First-principles data

Sr3LaSi8 (C222) was studied in MACE-MPA-0 (machine-learned potential), where its cell volume V (24 atoms) equals 536.0 Å³.

Within r2SCAN+rVV10, monoclinic Mo4Se3Te5 (Cm) is found to have a unit cell volume of 576.0 Å³ and a number of formula units Z of 2.